First-principles data

Task: estimate the r2SCAN+U result for MgCoSi2O6 (C2/c).
Answer: quadrupole coupling size (Co) 111 MHz, highest NQR line (Co) 23.8 MHz, field gradient Vzz (Si) -4.09 ×10²¹ V/m² and field gradient's asymmetry (Si) 0.37

Q: What does DFT (r2SCAN) give for Ca2 Pd4 Sb1 Sn3 (P-4m2, #115)?
A: The quadrupole coupling size (Sb) is 204 MHz and the highest NQR line (Sb) is 61.1 MHz.

Task: estimate the r2SCAN+rVV10 result for Cs2 Pa1 S6 Sc2 (C2/m, #12).
Answer: quadrupole coupling size (Sc) 3.18 MHz and highest NQR line (Sc) 0.682 MHz

Task: estimate the r2SCAN+rVV10 result for Br1 H1 Te1 Zr1 (R3m, #160).
Answer: quadrupole coupling size (H) 0.037 MHz, highest NQR line (H) 0.028 MHz, field gradient Vzz (Te) -6.53 ×10²¹ V/m², field gradient's asymmetry (Te) 0.00, field gradient Vzz (Br) 5.84 ×10²¹ V/m² and field gradient's asymmetry (Br) 0.00

Task: estimate the DFT (r2SCAN) result for Ga1 Li1 Mo2 O8 (P-1, #2).
Answer: quadrupole coupling size (Ga) 10.1 MHz and highest NQR line (Ga) 5.45 MHz

Q: What does DFT (r2SCAN) give for Al1 As1 Pd6 Sr2 (R-3m, #166)?
A: The quadrupole coupling size (Al) is 20.3 MHz, the highest NQR line (Al) is 6.09 MHz, the field gradient Vzz (As) is 5.43 ×10²¹ V/m², the field gradient's asymmetry (As) is 0.00, the quadrupole coupling size (As) is 40.9 MHz and the highest NQR line (As) is 20.4 MHz.

Q: What does DFT (r2SCAN) give for La1 Na2 Np1 O6 (P2₁/c, #14)?
A: The quadrupole coupling size (La) is 43.7 MHz, the highest NQR line (La) is 8.54 MHz, the field gradient Vzz (Np) is 10.9 ×10²¹ V/m² and the field gradient's asymmetry (Np) is 0.36.

Task: estimate the r2SCAN+U result for Cr3 K3 O8 Ti1 (R-3m, #166).
Answer: quadrupole coupling size (Cr) 5.31 MHz, highest NQR line (Cr) 2.74 MHz, field gradient Vzz (Ti) 3.46 ×10²¹ V/m², field gradient's asymmetry (Ti) 0.00, quadrupole coupling size (Ti) 20.7 MHz and highest NQR line (Ti) 4.43 MHz

Task: estimate the DFT (r2SCAN) result for Al2 Hf6 Mn1 (P-62m, #189).
Answer: quadrupole coupling size (Al) 11.2 MHz and highest NQR line (Al) 3.37 MHz

Q: What does DFT (r2SCAN) give for Cr1 Rh6 Ti1 (P4/mmm, #123)?
A: The quadrupole coupling size (Cr) is 2.21 MHz and the highest NQR line (Cr) is 1.10 MHz.

Task: estimate the r2SCAN+rVV10 result for Ag3 Mg1 Sb4 Sr2 (P-4m2, #115).
Answer: quadrupole coupling size (Mg) 1.63 MHz and highest NQR line (Mg) 0.490 MHz

Q: What does DFT (r2SCAN) give for LaNiGa2 (Cmmm)?
A: The quadrupole coupling size (Ni) is 13.1 MHz and the highest NQR line (Ni) is 6.61 MHz.

Task: estimate the DFT (r2SCAN) result for Ca1 Mg2 Ru1 (Cmcm, #63).
Answer: quadrupole coupling size (Mg) 7.43 MHz, highest NQR line (Mg) 2.15 MHz, field gradient Vzz (Ru) -2.96 ×10²¹ V/m², field gradient's asymmetry (Ru) 0.85, quadrupole coupling size (Ru) 32.9 MHz and highest NQR line (Ru) 8.93 MHz

Task: estimate the DFT (r2SCAN) result for Ca1 Ni1 Rh1 (Imma, #74).
Answer: quadrupole coupling size (Ni) 2.52 MHz, highest NQR line (Ni) 1.40 MHz, field gradient Vzz (Rh) -5.64 ×10²¹ V/m² and field gradient's asymmetry (Rh) 0.15

Task: estimate the DFT (r2SCAN) result for Sc2HfNi4Si4 (Immm).
Answer: quadrupole coupling size (Hf) 311 MHz, highest NQR line (Hf) 66.2 MHz, field gradient Vzz (Ni) -3.00 ×10²¹ V/m², field gradient's asymmetry (Ni) 0.42, quadrupole coupling size (Ni) 11.7 MHz and highest NQR line (Ni) 6.04 MHz

Q: What does r2SCAN+U give for RbMnF₄·H₂O (C2/c, #15)?
A: The quadrupole coupling size (O) is 8.18 MHz and the highest NQR line (O) is 2.25 MHz.